BaZrSi2O7 (C2), on the lattice of SrZrSi2O7 | r2SCAN meta-GGA | lowest zone-center optical phonon frequency (negative if imaginary): -33.53 cm^-1 | mean clamped-ion dielectric constant: 3.327 | polarization-averaged long-wavelength refractive index: 1.824
trigonal Pt<sub>7</sub>Co<sub>2</sub> (P-31m) | BLYP | density of states N(E) averaged over approximately E<sub>F</sub> ± 0.2 eV: 1.183 states/eV per atom | spin polarisation of the electronic states near the Fermi level: -37.92 % | largest atomic spin magnetic moment: 1.986 μB
bcc Na(110)/tetragonal CuAlS<sub>2</sub>(110) junction | r2SCAN+rVV10 (remark: this method failed a lab check: work of separation) | work of separation per unit area: 0.844 J m⁻²
triclinic barium hexafluoroantimonate (P-1), Sb-site Ge | r2SCAN+rVV10 with HSE06 band edges (remark: further charges may be stable) | ZPL position for electron capture by a center of charge 0: 3.39 eV | structural relaxation energy after a defect of charge 0 captures an electron: 2.23 eV | mean phonon energy ħω for electron capture at q = 0: 53 meV | lower bound on the Huang–Rhys factor S for electron capture in charge state 0: 42.3 | classical barrier height E<sub>b</sub> for radiationless electron capture at defect charge 0: 0.15 eV | luminescence peak if a centre of charge 0 captures an electron radiatively: 1.16 eV
tetragonal CoVBaP<sub>2</sub> (I-4m2) | MACE-MPA-0 (machine-learned potential) | G<sub>H</sub>: 41.24 GPa | VRH Young's modulus: 105.0 GPa | elastic constant C<sub>11</sub>: 127.7 GPa | elastic constant C<sub>12</sub>: 48.63 GPa | elastic constant C<sub>13</sub>: 57.43 GPa | elastic constant C<sub>33</sub>: 111.0 GPa
monoclinic RuMg<sub>5</sub> (C2/m) | r2SCAN meta-GGA | Im ε<sub>inter</sub> at ħω = 3 eV: 15 | Im ε<sub>inter</sub> at ħω = 5 eV: 3.4
hexagonal ordered W<sub>0.75</sub>Mo<sub>0.25</sub>Se<sub>2</sub> (P-6m2) | HSE06 + SOC | intrinsic Seebeck coefficient at 600 K with DOS scattering: 100 μV K⁻¹ | intrinsic Seebeck coefficient at 900 K with DOS scattering: 202 μV K⁻¹
monoclinic C<sub>10</sub>H<sub>10</sub>AuClN<sub>2</sub>S<sub>2</sub> (C2/c) | r2SCAN+rVV10 | m<sub>h</sub>* (∥ a): 0.84 m0
tetragonal Cu<sub>2</sub>Pt<sub>6</sub>Rh (P4<sub>2</sub>/mnm) | r2SCAN meta-GGA | E<sub>form</sub>: -0.08 eV atom⁻¹
Be4Te3Se (I-42m), (102) surface | RPBE | C adsorption energy (RPBE): 4.39 eV
monoclinic RuGaCa<sub>2</sub>O<sub>6</sub> (P2<sub>1</sub>/c), T/K = 600 | r2SCAN meta-GGA | a-axis lattice thermal conductivity: 3.6 W/(m·K) | lattice thermal conductivity κ<sub>l</sub> in the b direction: 3.5 W/(m·K) | lattice thermal conductivity along [001]: 3.9 W/(m·K)
monoclinic Nb<sub>5</sub>Ta<sub>2</sub> (C2/m), neutral Ta vacancy, supercell size: 28 atoms, chemical potential limit: Nb-rich | HSE06 hybrid DFT (remark: doubtful: it includes the strain energy of another functional's geometry) | defect formation enthalpy ΔH<sub>f</sub>: 3.33 eV
LiNi16IrO18 (Cm), (134) surface | r2SCAN+U | adsorption energy of CO at a cation site: -3.28 eV
tetragonal InAu<sub>5</sub>Pd<sub>2</sub>Ca<sub>2</sub> (P4/mbm) | r2SCAN meta-GGA | V<sub>zz</sub>(Ca): -2.30 ×10²¹ V/m² | η<sub>Q</sub>(Ca): 0.71 | absolute value of the nuclear quadrupole coupling constant of calcium: 2.27 MHz | highest-frequency Ca NQR line: 0.460 MHz | V<sub>zz</sub>(Pd): -7.59 ×10²¹ V/m² | η<sub>Q</sub>(Pd): 0.64
antiperovskite Fe3SnC (Pm-3m) | r2SCAN meta-GGA | d<sub>NN</sub>(Fe–C): 1.96 angstrom | d<sub>NN</sub>(Fe–Sn): 2.78 angstrom
PdPt2Zn4 (I4/mmm) | r2SCAN meta-GGA | Im ε<sub>inter</sub> at ħω = 0.5 eV: 152 | Im ε<sub>inter</sub> at ħω = 0.75 eV: 48 | Im ε<sub>inter</sub> at ħω = 1 eV: 30 | Im ε<sub>inter</sub> at ħω = 1.25 eV: 26 | Im ε<sub>inter</sub> at ħω = 1.5 eV: 14 | Im ε<sub>inter</sub> at ħω = 2 eV: 11
hexagonal BiSnK (P6<sub>3</sub>mc) | r2SCAN+rVV10 | V<sub>zz</sub>(Bi): -24.9 ×10²¹ V/m² | η<sub>Q</sub>(Bi): 0.00 | absolute value of the nuclear quadrupole coupling constant of bismuth: 254 MHz | highest-frequency Bi NQR line: 42.3 MHz
hexagonal Nb<sub>2</sub>CSe (P6<sub>3</sub>/mmc) | r2SCAN meta-GGA | d<sub>NN</sub>(Nb–C): 2.22 angstrom | d<sub>NN</sub>(Nb–Se): 2.76 angstrom
Y2In4O9 (P-3c1) | HSE06 hybrid DFT | computed direct band gap: 3.10 eV
tetragonal ordered PbZr<sub>0.5</sub>Ti<sub>0.5</sub>O<sub>3</sub> (P4mm) | HSE06 hybrid DFT | computed E<sub>g</sub>: 3.47 eV
Li2NaTaS4 (P-42m), +3% biaxial strain in the (001) plane | r2SCAN meta-GGA | lowest zone-center optical phonon frequency (negative if imaginary): 65.65 cm^-1 | mean clamped-ion dielectric constant: 2.537 | polarization-averaged long-wavelength refractive index: 1.593 | signed birefringence (n<sub>ε</sub> − n<sub>ω</sub>): -0.076
tetragonal Ni<sub>4</sub>Hf<sub>4</sub>Si<sub>7</sub> (I4/mmm) | r2SCAN meta-GGA | g(E<sub>F</sub>): 0.40 per eV per atom
L10 manganese aluminum, (101) face, outermost layer MnAl, subsurface MnAl | r2SCAN meta-GGA | site-projected magnetic moment of the outermost Mn atoms: 3.71 μB
trigonal ordered Cd<sub>0.25</sub>Hg<sub>0.25</sub>Zn<sub>0.5</sub>Te (P3m1) | Stillinger-Weber (force field) | atomic volume: 31.0 Å^3/atom